Task: estimate the Boltzmann equation in r²SCAN result for CdIr2Se4 [Fd-3m] (temperature: 300).
Answer: r2SCAN direction-averaged lattice thermal conductivity κ_L at 300 K 15.2 W m-1 K-1, smallest eigenvalue of the κ_L tensor at 300 K (r2SCAN-BTE) 15.24 W m-1 K-1, max-to-min anisotropy ratio of the phonon thermal conductivity at 300 K from r²SCAN BTE calculations 1.00, mean relative phonon linewidth at 300 K (BTE, r2SCAN) 0.45 % and r2SCAN BTE coherent share of κ_lat at 300 K 1.28 %

Task: estimate the DFT-r2SCAN result for MgZr2Ni9 [P4/mmm].
Answer: average Mg Bader charge 1.59 e, average Zr Bader charge 1.56 e and average Ni Bader charge -0.52 e

Q: What does DFT-r2SCAN give for Mg₆Ni₅Cu [Cmmm, orthorhombic]?
A: The mean Mg Bader volume is 5.4 Å³, the mean Ni Bader volume is 22.6 Å³ and the mean Cu Bader volume is 22.0 Å³.

Task: estimate the DFT-r2SCAN result for ScZr₁₄Ta [Amm2, orthorhombic].
Answer: Sc 3d projected DOS at the Fermi level (states/eV per Sc atom) 0.86, Zr 4d projected DOS at the Fermi level (states/eV per Zr atom) 1.04 and Ta 5d projected DOS at the Fermi level (states/eV per Ta atom) 0.79

Task: estimate the DFT-r2SCAN result for Ti₅Ru₄Ir [P4/mmm, tetragonal].
Answer: calculated electronic band gap E_g with SOC included 0.00 eV

Task: estimate the DFT-r2SCAN result for YZrFe₂Ge₂C [Cm, monoclinic].
Answer: compression modulus 130 GPa

Task: estimate the DFT-r2SCAN result for Y₂W₂Ge₂C [C2/m, monoclinic].
Answer: imaginary dielectric function ε_2 (interband only) at 3 eV 14 and imaginary dielectric function ε_2 (interband only) at 5 eV 10

Q: What does DFT-r2SCAN give for Hg₂Cd₂S₂TeSe [Cm, monoclinic] (ordered Cm structure)?
A: The crystal density is 6.434 g/cm3, the mean nearest-neighbour distance is 2.606 Å, the unit-cell edge length a is 7.525 Å, the lattice parameter b is 12.99 Å, the unit-cell parameter c is 14.42 Å and the ∠(a, c) of the conventional cell is 99.91 deg.